First-principles data

* TaV4 (space group I4/m): PET-MAD-S 1.6 (machine-learned potential) unit cell volume 146.2 Å³, number of formula units Z 2
* CaMgAu2Ga2 (space group P-3m1): DFT-r2SCAN unit cell volume (Z = 1) 120.3 Å³
* orthorhombic La$_{4}$N$_{2}$Te$_{3}$ (space group Pnnm, No. 58): r2SCAN+D3(BJ)-ATM unit cell volume (18 atoms) 538.0 Å³
* CaAg3Zn2 (space group Cmmm): DFT (LDA) unit cell volume 214.6 Å³, number of atoms in the cell 12, volume per atom 17.88 Å³
* tetragonal Al$_{3}$Zr$_{5}$ (space group I4/mcm, No. 140): MACE-MPA-0 (machine-learned potential) unit cell volume 659.0 Å³, number of atoms in the cell 32
* CaNi2AgZn2 (space group P-3m1): vdW-DF2 unit cell volume 110.4 Å³, number of formula units Z 1, volume per atom 18.41 Å³
* rhombohedral TcLi$_{2}$I$_{6}$ (space group R-3, No. 148): r2SCAN+rVV10 unit cell volume (hexagonal axes, Z = 3) 870.2 Å³
* orthorhombic SnSi$_{11}$ (space group C222, No. 21): DFT-r2SCAN unit cell volume (Z = 2) 391.3 Å³
* triclinic RhCo$_{3}$As$_{4}$P$_{4}$ (space group P1, No. 1): DFT-HSE06 unit cell volume 171.8 Å³, number of atoms in the cell 12, volume per atom 14.32 Å³
* orthorhombic hafnium titanate (HfTiO$_{4}$) (space group Pnc2, No. 30): MACE-MPA-0 (machine-learned potential) unit cell volume (12 atoms) 138.8 Å³
* B2 thorium monoantimonide: DFT-PBEsol unit cell volume 55.25 Å³, number of atoms in the cell 2
* tetragonal Pd$_{8}$Fe (space group I4/mmm, No. 139): DFT-PBEsol unit cell volume (18 atoms) 257.0 Å³
* rhombohedral Ir$_{3}$NiY$_{2}$ (space group R-3m, No. 166): DFT-r2SCAN unit cell volume (hexagonal axes) 307.8 Å³, number of atoms in the cell 18, volume per atom 17.10 Å³
* chalcopyrite copper indium diselenide (space group I-42d, No. 122): DFT-PBE unit cell volume 407.6 Å³, number of formula units Z 4
* L12 GaPt$_{3}$: DFT-PBE unit cell volume (Z = 1) 61.24 Å³
* tetragonal InCaSb (space group I4/mmm, No. 139): r2SCAN+rVV10 unit cell volume (Z = 4) 340.3 Å³
* orthorhombic Au$_{3}$Mg$_{2}$ (space group Fdd2, No. 43): DFT-r2SCAN unit cell volume (Z = 8) 700.8 Å³
* monoclinic ZrSi$_{2}$N$_{4}$ (space group Pm, No. 6): DFT-PBE unit cell volume 174.1 Å³, number of atoms in the cell 14, volume per atom 12.44 Å³
* rhombohedral SZO (SrZrO$_{3}$) (space group R-3c, No. 167): rigid-ion Morse (force field) unit cell volume (hexagonal axes) 423.5 Å³, number of formula units Z 6, volume per atom 14.12 Å³
* Mn2FePt (space group P4/mmm): DFT-PBE unit cell volume (8 atoms) 104.3 Å³
* orthorhombic W2TiMoSe8 (space group Pmm2): r2SCAN+rVV10 unit cell volume (12 atoms) 251.5 Å³
* Hf2TiNi2Pd2As4 (space group Pm): DFT-r2SCAN unit cell volume 180.3 Å³, number of formula units Z 1
* Sr5Cu2O8 (space group I4/mmm): r2SCAN+U unit cell volume (Z = 2) 424.5 Å³, volume per atom 14.15 Å³
* rhombohedral WRb$_{3}$O$_{3}$F$_{3}$ (space group R3, No. 146): DFT-r2SCAN unit cell volume (hexagonal axes, Z = 3) 571.2 Å³, volume per atom 19.04 Å³
* tetragonal TiHfSi$_{2}$O$_{8}$ (space group I-4m2, No. 119): WC unit cell volume 245.6 Å³, number of formula units Z 2, volume per atom 10.23 Å³
* rhombohedral ZnLu$_{3}$P$_{3}$S (space group R3m, No. 160): r2SCAN+rVV10 unit cell volume (hexagonal axes, Z = 3) 494.6 Å³, volume per atom 20.61 Å³
* monoclinic K$_{3}$GeSe$_{3}$ (space group C2/m, No. 12): r2SCAN+rVV10 unit cell volume 862.4 Å³, number of atoms in the cell 28
* orthorhombic Pb$_{3}$SnSe$_{4}$ (space group Cmmm, No. 65): DFT-PBE unit cell volume 469.4 Å³, number of atoms in the cell 16
* Y3Sc3Al2N8 (space group R3m): DFT-PBEsol unit cell volume (hexagonal axes, 48 atoms) 557.1 Å³, volume per atom 11.61 Å³
* rhombohedral AuNa$_{3}$S$_{2}$ (space group R-3c, No. 167): WC unit cell volume (hexagonal axes, 36 atoms) 841.8 Å³
* cubic InCs (space group Fd-3m, No. 227): optB88-vdW unit cell volume 640.8 Å³, number of formula units Z 8, volume per atom 40.05 Å³
* hexagonal Hf$_{2}$CAs (space group P6$_{3}$/mmc, No. 194): DFT-HSE06 unit cell volume (8 atoms) 126.5 Å³